{"formula": "Sr3Au2", "sg": "R-3", "xc": "DFT-r2SCAN", "g(EF) [per eV per atom]": 0.54}
{"formula": "MgIr7", "sg": "Fm-3m", "xc": "DFT-r2SCAN", "g(EF) [per eV per atom]": 0.73}
{"formula": "Ti3Mn", "sg": "Cmcm", "xc": "DFT-r2SCAN", "g(EF) [per eV per atom]": 0.78}
{"formula": "SrCa5Mg3", "sg": "P63/mcm", "xc": "DFT-r2SCAN", "g(EF) [per eV per atom]": 0.90}
{"formula": "La3B2N3", "sg": "P2/m", "xc": "DFT-r2SCAN", "g(EF) [per eV per atom]": 0.20}
{"formula": "Ti2GaN", "sg": "R3m", "xc": "DFT-r2SCAN", "g(EF) [per eV per atom]": 0.43}
{"formula": "ZrVFe4", "sg": "F-43m", "xc": "DFT-r2SCAN", "g(EF) [per eV per atom]": 1.04}
{"formula": "Ba2InGaN", "sg": "P2_1/m", "xc": "r2SCAN+rVV10", "g(EF) [per eV per atom]": 0.39}